Simulation summary

Within r2SCAN meta-GGA, Mn5Ni6Cu4Sb5 in I-4 is found to have a unit cell volume of 572.4 Å³ and a number of formula units Z of 2.

GdSi in Pnma was studied in BEEF-vdW, where its unit cell volume (8 atoms) equals 179.8 Å³.

Mg3Sc4 in Fmmm was studied in DFT (PBEsol), where its unit cell volume (Z = 4) equals 647.4 Å³.

monoclinic Ir2AsO5 in C2/m was studied in r²SCAN+rVV10, where its unit cell volume equals 366.4 Å³ and its number of atoms in the cell equals 32.

Within DFT (PBE), tetragonal RhCuAl2 in P4/mmm is found to have a unit cell volume of 53.83 Å³ and a number of atoms in the cell of 4.

trigonal SiC in P3m1 was studied in r²SCAN+rVV10, where its unit cell volume (8 atoms) equals 84.99 Å³ and its volume per atom equals 10.62 Å³.

Within HSE06 hybrid DFT, rhombohedral Cd2Zn3S2Te3 in R3m is found to have a unit cell volume (hexagonal axes) of 825.7 Å³ and a number of formula units Z of 3.

Rh3Tl4Pb2 in I4/mcm was studied in r2SCAN meta-GGA, where its unit cell volume equals 782.3 Å³, its number of atoms in the cell equals 36 and its volume per atom equals 21.73 Å³.